Calculated properties

Crystal  Symmetry  Functional  Remark  Result
Rh3SbTe5  P2_12_12_1, orthorhombic  r²SCAN+rVV10  -  unit cell volume (Z = 4) 806.4 Å³; volume per atom 22.40 Å³
TaW3Co8  P-4m2, tetragonal  r²SCAN  -  unit cell volume (12 atoms) 149.6 Å³
GaInAsSb  Pmm2  GGA-PBEsol  -  cell volume (4 atoms) 113.4 Å³
B5N4P  I-4m2  GGA-PBEsol  -  unit-cell volume 137.2 Å³; number of formula units Z 2
MnFe3Co4  Im-3m, cubic  r²SCAN  -  cell volume (16 atoms) 184.0 Å³; volume per atom 11.50 Å³
NaCl-type magnesium telluride  -  r²SCAN  -  unit cell volume 210.6 Å³; number of atoms in the cell 8
PNCl2  P3121  r²SCAN+D4  -  unit-cell volume 277.8 Å³; number of atoms in the cell 12
SrRu2GeP  I4mm  r²SCAN  -  volume of the unit cell (Z = 2) 184.4 Å³
Sr7Bi3N2  Cmmm, orthorhombic  r²SCAN+rVV10  -  unit cell volume 709.0 Å³; number of formula units Z 2
3R-niobium(IV) selenide  R3m, rhombohedral  vdW-DF-cx  -  unit cell volume (hexagonal axes) 193.1 Å³; number of atoms in the cell 9
LaAg2ZnIn  Cmcm, orthorhombic  PET-OMAD-S (machine-learned potential)  doubtful: it relaxed to a cell whose proportions differ from the given one's by over 8%  cell volume 442.6 Å³; number of atoms in the cell 20; volume per atom 22.13 Å³
CsRb5Cl2Br4  C2/m  MACE-MPA-0 (machine-learned potential)  -  unit-cell volume (Z = 2) 1008 Å³; volume per atom 41.99 Å³
Ag2PtBr6  R-3, rhombohedral  rev-vdW-DF2  -  unit cell volume (hexagonal axes) 710.6 Å³; number of atoms in the cell 27
CdMgSSe  P3m1, trigonal  MACE-MPA-0 (machine-learned potential)  -  cell volume V 213.7 Å³; number of atoms in the cell 8
Cd2HgMgTe4  P1  vdW-DF3-opt1  -  unit-cell volume 276.3 Å³; number of formula units Z 1
AgPTe3  C2/m, monoclinic  PET-OMat-S (machine-learned potential)  -  cell volume V (Z = 4) 594.4 Å³; volume per atom 29.72 Å³